| Compound | Symmetry | Theory | Remark | Result |
|---|---|---|---|---|
| Mn5Ge4O18 | C2/m | DFT (r2SCAN) | - | unit cell volume 638.3 Å³; number of formula units Z 2 |
| B2 cobalt aluminide | Pm-3m | DFT (r2SCAN) | - | unit cell volume 22.46 Å³; number of atoms in the cell 2; volume per atom 11.23 Å³ |
| NbPt4S6Se4 | P3m1 | r2SCAN+rVV10 | - | unit cell volume (Z = 1) 303.0 Å³ |
| Zr5FeSn3 | P63/mcm | DFT (PBE) | - | unit cell volume 382.7 Å³; number of formula units Z 2 |
| ordered Sn0.5Si0.5O2 | P63 | DFT (PBEsol) | - | unit cell volume (12 atoms) 230.8 Å³ |
| ordered CuGaTe1.5Se0.5 | C2 | r2SCAN+rVV10 | - | unit cell volume (16 atoms) 407.8 Å³ |
| Sn2TiO4 | P-3m1 | hybrid DFT (HSE06) | - | unit cell volume (Z = 2) 237.5 Å³; volume per atom 16.96 Å³ |
| zinc-blende Sn0.5Ge0.5 | - | PET-MAD-S 1.6 (machine-learned potential) | - | unit cell volume (8 atoms) 232.6 Å³ |
| ordered Si1.5Sn0.5C | P3m1 | DFT (PBEsol) | - | unit cell volume 181.4 Å³; number of atoms in the cell 12; volume per atom 15.11 Å³ |
| Co2Ni2PbGe | P3m1 | CHGNet 0.3.0 (machine-learned potential) | doubtful: it relaxed to a cell whose proportions differ from the given one's by over 8% | unit cell volume 86.07 Å³; number of atoms in the cell 6; volume per atom 14.35 Å³ |
| Si3GeS6Se2 | P1 | rVV10 | doubtful: it relaxed to a cell whose proportions differ from the given one's by over 8% | unit cell volume 309.8 Å³; number of formula units Z 1 |
| GaGe2P | I-42d | DFT (r2SCAN) | - | unit cell volume (Z = 4) 346.9 Å³ |
| NaP2 | C2/m | DFT (r2SCAN) | - | unit cell volume 255.6 Å³; number of atoms in the cell 12 |
| Sn3Ge2C | I-4m2 | PET-OMAD-S (machine-learned potential) | - | unit cell volume (12 atoms) 285.0 Å³ |
| Na2LiPSe4 | I-4 | DFT (r2SCAN) | - | unit cell volume (16 atoms) 395.5 Å³ |
| Mg6Pd8SbAs | P2/m | PET-MAD-S 1.6 (machine-learned potential) | - | unit cell volume 256.6 Å³; number of formula units Z 1 |
| SeTe2 | P1 | r2SCAN+D3(BJ) | - | unit cell volume (6 atoms) 190.9 Å³ |
| Zn16Ge16AsN31 | P1 | DFT (r2SCAN) | - | unit cell volume 743.0 Å³; number of formula units Z 1; volume per atom 11.61 Å³ |
| C8H4N2 | P21/c | HSE06+D3 | - | unit cell volume 319.6 Å³; number of formula units Z 2 |
| Ti3MoCu2 | P4/mmm | DFT (r2SCAN) | - | unit cell volume (6 atoms) 88.83 Å³ |
| AuIn | P4/mmm | DFT (PBEsol) | - | unit cell volume (Z = 1) 39.99 Å³; volume per atom 20.00 Å³ |
| W3HfSi5 | Cm | optB88-vdW | - | unit cell volume (Z = 2) 274.5 Å³; volume per atom 15.25 Å³ |
| Lu15AgTi7WO40 | P1 | r2SCANh | - | unit cell volume (Z = 1) 897.3 Å³ |
| Sc2SnO | Pnma | DFT (r2SCAN) | - | unit cell volume 311.4 Å³; number of atoms in the cell 16 |